Computed values

* chalcopyrite AgAlSe$_2$ (space group I$\bar{4}$2d, no. 122): r2SCAN unit cell volume (16 atoms) 393.8 Å³
* Mo$_4$S$_8$Se$_2$Ti (space group Cm, no. 8): r2SCAN+D3(BJ) unit cell volume (30 atoms) 553.7 Å³
* Ge$_2$O$_8$SiSn (space group P2/m, no. 10): SevenNet-0 (machine-learned potential) unit cell volume 119.8 Å³, number of formula units Z 1
* Cd$_3$PbS$_4$ (space group Pm, no. 6): r2SCAN unit cell volume (Z = 1) 217.7 Å³
* PdPt$_2$Ti$_3$ (space group Cmmm, no. 65): r2SCAN unit cell volume 184.7 Å³, number of atoms in the cell 12
* BeO$_4$S (space group I$\bar{4}$, no. 82): r2SCAN unit cell volume (Z = 2) 139.7 Å³
* Nb$_3$TaW$_4$ (space group Cmmm, no. 65): PW91 unit cell volume 273.3 Å³, number of formula units Z 2
* cubic SZn: vdW-DF3-opt2 unit cell volume 157.4 Å³, number of atoms in the cell 8, volume per atom 19.68 Å³
* Cu$_2$Ga$_4$VZr (space group P4mm, no. 99): PBEsol unit cell volume 119.0 Å³, number of atoms in the cell 8
* CoPS (space group Pbca, no. 61): r2SCAN unit cell volume 319.7 Å³, number of atoms in the cell 24
* GeLi$_2$S$_4$Zn (space group Ama2, no. 40): PBEsol unit cell volume 625.5 Å³, number of atoms in the cell 32
* Hf$_2$S$_{10}$Sn$_3$ (space group P$\bar{3}$m1, no. 164): LDA unit cell volume (Z = 1) 315.6 Å³, volume per atom 21.04 Å³
* HKO$_4$S (space group P2$_1$/c, no. 14): r2SCAN+rVV10 unit cell volume (Z = 4) 364.8 Å³
* HgS (space group I$\bar{4}$m2, no. 119): PET-OMat-S (machine-learned potential) unit cell volume (4 atoms) 107.9 Å³
* C$_6$Mo$_3$VW$_2$ (space group P3m1, no. 156): PBE unit cell volume (Z = 1) 123.2 Å³
* FeNb$_2$PtSn$_2$ (space group I$\bar{4}$2d, no. 122): vdW-DF3-opt2 unit cell volume (24 atoms) 450.8 Å³